Calculated properties

| Compound | Symmetry | Method | Result |
|---|---|---|---|
| Ti4Ge3 | No. 220 | r2SCAN meta-GGA | shear modulus 78 GPa; Young's modulus 196 GPa |
| Al2S3 | P-3m1 | r2SCAN+rVV10 | barrier to sliding 1.53 meV/Å² |